DFT results

compound; space group; method; size of the largest magnetic moment inside any chromium atomic sphere [μ_B]; size of the largest magnetic moment inside any oxygen atomic sphere [μ_B]
CrNaO5V; C2/c, #15; HSE; 1.74; 0.21